Calculated properties

Task: estimate the r2SCAN-L result for LuCoIrGe2 in I-4m2, #119.
Answer: volume per atom 16 A^3/atom

Task: estimate the r2SCAN+U result for La3MoO7 in Cmcm.
Answer: enthalpy of formation -3.3 eV atom⁻¹

Task: estimate the r2SCAN+rVV10 result for AlGaN2(100) [wurtzite (11-20)] on a Zn2PN3(100) substrate.
Answer: interfacial work of separation 4.14 J m⁻², shortest distance across the interface 1.94 Å and interfacial dipole energy 0.730 eV

Q: What does r2SCAN+U give for Cs3VF6 in R-3m, #166?
A: The energy above hull (E_hull) is 0.0 meV atom⁻¹ and the crystallographic density D_x is 4.26 g/cm3.

Q: What does r2SCAN give for LaPd6Pt6 in Immm, #71?
A: The N(E_F) is 1.16 per eV per atom.

Task: estimate the r2SCAN+rVV10 result for Ca6In2NSe in Fm-3m, #225.
Answer: magnetization M 0.0 μ_B/atom

Q: What does HSE06 give for RaPuCl6 in R-3, #148?
A: The calculated smallest valence-to-conduction band separation at the same k-point is 2.93 eV.

Q: What does r2SCAN give for BaGd2O4 in Fd-3m, #227?
A: The critical temperature for antiferromagnetic order is 0.54 K, the magnetic transition temperature (MFA) is 8.4 K, the paramagnetic Curie–Weiss temperature is -24 K and the energy width of the spin-wave spectrum is 1.2 meV.

Q: What does r2SCAN+U shifted to the HSE06 gap give for Ba2CaCuNi2F14 in Cc?
A: The n_∞ is 1.95, the electronic part of the relative permittivity (ε_el) is 3.79, the refractive index at a wavelength of 589 nm is 1.54, the birefringence Δn at long wavelengths is 0.349, the birefringence at 589 nm is 0.407 and the direct-transition absorption onset at α = 1 × 10⁴ cm⁻¹ is 1.31 eV.

Q: What does TASK give for Mg2PbHgTe4 in P3m1 (remark: doubtful)?
A: The hole conductivity effective mass (directional harmonic mean) is 0.950 m0.

Task: estimate the r2SCAN+rVV10 with dielectric-dependent hybrid r2SCAN band edges result for the InGaAs2(112) [zincblende (110)]/AlGaAs2(112) [zincblende (110)] heterointerface, coincidence cell 2 (remark: not checked against measurements).
Answer: valence-band edge of the film above that of the substrate 0.44 eV and conduction-band edge of the film above that of the substrate -0.83 eV

Task: estimate the PBEsol+U result for Sr2Cu3O5 in Immm, #71 (remark: has imaginary modes; without LO-TO splitting).
Answer: maximum zone-center phonon frequency (no LO-TO splitting) 561 cm-1

Q: What does HSE06 + spin-orbit coupling give for electrons in Cs2PdH4 in P42/mnm, #136?
A: The thermoelectric power at 600 K and a carrier density of 1e+18 cm⁻³ is -670 μV K⁻¹, the thermoelectric power at 600 K and a carrier density of 1e+19 cm⁻³ is -473 μV K⁻¹, the thermoelectric power at 600 K and a carrier density of 1e+20 cm⁻³ is -280 μV K⁻¹ and the thermoelectric power at 600 K and a carrier density of 1e+21 cm⁻³ is -119 μV K⁻¹.

Task: estimate the r2SCAN result for the 99Ru Mössbauer spectrum of RuRh5Pd2 in I4/mmm, #139.
Answer: δ(Ru) relative to metallic Ru -0.04 mm/s, quadrupole coupling eQV_zz at the Ru site -0.06 mm/s, main component V_zz of the EFG tensor at Ru -0.72 ×10²¹ V/m² and EFG asymmetry (Ru) 0.00

Q: What does r2SCAN give for NbCoNi2 in Amm2?
A: The N(E_F) is 0.26 per eV per atom.

Q: What does r2SCAN give for Sr3CaZn in C2/m, #12?
A: The saturation magnetisation μ_0M_s is 0.005 T and the spin polarisation at the Fermi level is 9 %.

Q: What does MACE-MPA-0 (machine-learned potential) give for a Ta2MoCo(110) slab in P4/mmm, #123 (slab thickness = 6.7 Å)?
A: The surface formation energy is 2.4 J m⁻².

Q: What does r2SCAN give for Lu3AlO6 in R-3, #148?
A: The conduction-band density of states effective mass is 0.41 m0, the valence-band DOS effective mass is 7.11 m0, the smallest splitting between the lowest and next conduction bands near the conduction band minimum is 0.50 eV, the effective electron mass m_n* in the direction of lowest mass is 0.41 m0, the electron effective mass in the heaviest direction is 0.42 m0 and the energy separation between the CBM and the opposite-spin conduction band edge is 0.00 eV.

Task: estimate the r2SCAN result for YCo2Cu in R3m, #160.
Answer: average QTAIM charge of Y 1.71 e, average QTAIM charge of Co -0.53 e and average QTAIM charge of Cu -0.65 e

Q: What does r2SCAN give for the 193Ir Mössbauer spectrum of Sr3Ir2Ga3 in Cmcm, #63?
A: The δ(Ir) relative to metallic Ir is 1.05 mm/s.

Task: estimate the PBEsol result for Ni in Pm-3n, #223.
Answer: calculated E_g 0.0 eV
Experiment gives Ni (phase not stated) a band gap of 0 eV (a metal, no gap).

Task: estimate the r2SCAN result for Ti5CuSb2 in I4/mcm, #140.
Answer: u_rms,∥c(Ti, 298 K) 0.082 Å, u_rms,⊥c(Ti, 298 K) 0.080 Å, u_rms,∥c(Cu, 298 K) 0.075 Å, u_rms,⊥c(Cu, 298 K) 0.087 Å, u_rms,∥c(Sb, 298 K) 0.083 Å and u_rms,⊥c(Sb, 298 K) 0.068 Å

Task: estimate the r2SCAN result for V2PdGa in P4/mmm.
Answer: per-atom electron population of the occupied V(3d) states 3.9, barycentre of the filled part of the V 3d band referenced to the Fermi energy -1.41 eV, per-atom electron population of the occupied Pd(4d) states 9.2, barycentre of the filled part of the Pd 4d band referenced to the Fermi energy -3.73 eV, per-atom electron population of the occupied Ga(4s) states 1.2 and barycentre of the filled part of the Ga 4s band referenced to the Fermi energy -7.15 eV

Task: estimate the HSE06 result for Ca3Mn2Si4O14 in C2/c, #15.
Answer: calculated smallest valence-to-conduction band separation at the same k-point 3.79 eV